Calculated properties

[MACE-MPA-0 (machine-learned potential)] SrCu2O3 (Pmmn, No. 59), -1.5% uniaxial strain along [001], other dimensions held: energy difference ΔE with respect to the unstrained lattice = 0.964 meV per atom, uniaxial stress (tension positive) = -1.518 GPa
[r2SCAN + spin-orbit coupling] AgP2 (P21/c, No. 14), electron carriers (remark: The undoped crystal's own electrons and holes change the coefficient by 10 μV/K or more up to 10¹⁸ per cm³ at 900 K, and the second set's often at heavier doping and lower temperature too. Those values hang on the gap, and on giving electrons and holes the same relaxation time. r2SCAN usually makes a gap too narrow. HSE06 gives these bands a gap of 1.23 eV): (S²σ/τ)_max at T = 300 K = 14 ×10¹⁰ W/(m K² s), (S²σ/τ)_max at T = 600 K = 39 ×10¹⁰ W/(m K² s), (S²σ/τ)_max at T = 900 K = 67 ×10¹⁰ W/(m K² s)
[r2SCAN] alpha-Zr (P63/mmc): resistivity ρ at 300 K = 42.0 μΩ·cm [measured: resistivity = 40 μΩ cm (hexagonal, 273 K)]
[HSE06+D3] BN (Pbam, No. 55): formation energy per atom = -1.30 eV per atom [measured: BN (hexagonal, P63/mmc): formation enthalpy = -60.7 kcal/mol (298 K, combustion calorimetry)]
[r2SCAN] Eu2NH (R-3m, No. 166): ρλ along the worst axis = 72.3 ×10⁻¹⁶ Ω m², transport spin polarization = 100 %
[r2SCAN] Sr2TiPd3Sb4 (P-4m2): cell volume per atom = 23.9 A^3/atom
[r2SCAN] Li3CaB6C6 (P-31m, No. 162): shear modulus = 79 GPa, Young's modulus = 200 GPa
[r2SCAN] CaLaPtGe2 (C2/m, No. 12), neutral Ge vacancy (V(Ge)), site 4i at 0.5 0 0.11, Ge-rich: unrelaxed defect formation energy = 2.33 eV, net magnetic moment change Δμ = 0.0 μ_B
[a dielectric-dependent hybrid + spin-orbit coupling] PbHfO3/SrxCa1−xHfO3 (x = 0.5) heterostructure, coherently strained to (001)-oriented PbHfO3: valence band offset (PbHfO3 relative to Sr0.5Ca0.5HfO3) = 1.191 eV, theoretical band gap E_g of PbHfO3 = 3.484 eV, theoretical band gap E_g of Sr0.5Ca0.5HfO3 = 6.450 eV
[r2SCAN] VPd4Pt (P2/m): largest magnetic moment from the spin density integrated over an atomic sphere = 1.62 μ_B
[r2SCAN] RhSbS (P213, No. 198): powder SHG coefficient = 28.4 pm/V, largest nonlinear optical coefficient d with fundamental and second harmonic polarised in the same direction = 38.8 pm/V, refr. index = 4.199, Miller δ = 0.006 pm/V
[r2SCAN] Zr2Ge (Pnma): bulk elastic modulus = 119 GPa
[r2SCAN+rVV10 with HSE06 band edges] GeS (P21/m), P on S's site, in the growth that favours it most (remark: The perfect crystal gains by a distortion that a defect or a carrier set off in another calculation, so it is probably unstable at 0 K, and these numbers are for the undistorted form): formation energy with the Fermi level at midgap = 0.37 eV
[r2SCAN with HSE06 band edges] CuBO2 (I-42d, No. 122), B-site Be (Be(B)) (remark: further charges may be stable; Its formation energy is below zero at every Fermi level, so either the crystal takes up this defect in bulk, or a competing phase that would limit it isn't listed): ZPL (e⁻ capture at q = 0) = 1.93 eV, Franck–Condon relaxation energy on electron trapping by the 0 charge state = 0.68 eV, avg. phonon energy (e⁻ capture at q = 0) = 86 meV, Huang–Rhys factor S (lower bound, electron capture, q = 0) = 7.9, classical ΔE_b for nonradiative electron capture at charge 0 = 0.57 eV, luminescence peak if a centre of charge 0 captures an electron radiatively = 1.24 eV
[r2SCAN] Zr5Pb3Si (P63/mcm, No. 193): root mean square atomic displacement (Zr, ∥ c, 298 K) = 0.075 Å, √⟨u_⊥c²⟩ of Zr at 298 K = 0.076 Å, root mean square atomic displacement (Pb, ∥ c, 298 K) = 0.079 Å, √⟨u_⊥c²⟩ of Pb at 298 K = 0.071 Å, root mean square atomic displacement (Si, ∥ c, 298 K) = 0.103 Å, √⟨u_⊥c²⟩ of Si at 298 K = 0.074 Å
[HSE06 + spin-orbit coupling] Si1−xGex (x = 0.90625)/ZnS0.75Se0.0625Te0.1875 heterostructure, coherently strained to (110)-oriented GaAs: valence band offset (Si0.09375Ge0.90625 relative to ZnS0.75Se0.0625Te0.1875) = 1.43 eV, theoretical band gap E_g of Si0.09375Ge0.90625 = 0.745 eV, theoretical band gap E_g of ZnS0.75Se0.0625Te0.1875 = 2.19 eV
[r2SCAN+rVV10] monoclinic Ga2O3(100)/Na2PtO2(001) stack: interface separation energy = 1.14 J m-2, minimum atom–atom distance between film and substrate = 1.96 Å, interface dipole potential = 1.71 eV
[r2SCAN+D3(BJ)] NiI3 (R-3, No. 148): formation energy per atom = -0.44 eV per atom
[r2SCAN] ReFePd (P3m1) (remark: not the ground state; doubtful): elastic stiffness coefficient c13 = 130.7 GPa, elastic stiffness coefficient c33 = 478.8 GPa, elastic stiffness coefficient c44 = 93.83 GPa, Poisson's ratio ν_H in the Hill approximation = 0.306, longitudinal wave speed c_L in a polycrystal = 5.486 km s⁻¹, transverse wave speed c_T in a polycrystalline solid = 2.899 km s⁻¹
[MACE-MPA-0 (machine-learned potential)] SrAg2GaGe (I4mm, No. 107): formation energy per atom = -0.35 eV per atom
[r2SCAN] Ba2CuO3 (Immm, No. 71): bulk modulus divided by modulus of rigidity = 2.23, longitudinal wave velocity = 4.82 km s⁻¹, shear-wave speed c_s = 2.55 km s⁻¹, Debye velocity = 2.85 km s⁻¹, Debye temperature T_D = 330 K, theoretical minimum κ_L = 0.83 W/m·K
[r2SCAN] LaMgZn2 (Fm-3m, No. 225): orbital-resolved DOS at E_F for La 5d (eV⁻¹ per La atom) = 0.70, orbital-resolved DOS at E_F for La 4f (eV⁻¹ per La atom) = 0.13, orbital-resolved DOS at E_F for Zn 3d (eV⁻¹ per Zn atom) = 0.007
[r2SCAN] Th2BeSiC (P21/m, No. 11): real permittivity ε′ at 633 nm = 1.9, Im(ε) at 633 nm = 17
[r2SCAN+U] Mg3Fe2PdO4(BO3)2 (Pbam): largest atomic magnetic moment = 3.98 μ_B, volume magnetization μ_0M = 0.00 T, energy change from FM to the most stable non-FM ordering = -5 meV per magnetic atom
[PBEsol] La4RuZn2 (C2/m, No. 12): formation energy per atom = -0.23 eV per atom
[r2SCAN] amorphous SiO2/largely crystalline HfO2 with an oxide layer of 50% Ge and 50% Mo (remark: a learned potential made the glass): ΔV_th = -0.362 V, thickness increase = 3.637 Å, relative energy per cation (crystalline oxide = 0) = 0.161 eV
[PET-OMat-S (machine-learned potential)] SrZrAu2 (P4/mmm, No. 123): lowest zone-centre optic mode frequency (negative when imaginary) = 56.10 cm⁻¹
[BEEF-vdW] Ti3AlC (Pm-3m): cell volume per atom = 14.6 A^3/atom
[PBEsol] MnCo4MgAl2 (Pmmm, No. 47): bulk elastic modulus = 173 GPa
[HSE06] CuGaOS (P21/c), Mg on Cu's site: (+1/0) level relative to the valence band maximum = 1.31 eV, donor ionization energy (+1/0) = 0.03 eV
[r2SCAN+rVV10] TiTa4S10 (R3m): orbital-resolved DOS at E_F for Ti 3d (eV⁻¹ per Ti atom) = 1.17, orbital-resolved DOS at E_F for Ta 5d (eV⁻¹ per Ta atom) = 1.24, orbital-resolved DOS at E_F for S 3p (eV⁻¹ per S atom) = 0.16
[r2SCAN+rVV10 with HSE06 band edges] SrP(10-10)/CuInS2(101) interface: valence band offset (SrP relative to CuInS2) = 0.34 eV, conduction band offset (SrP relative to CuInS2) = 0.29 eV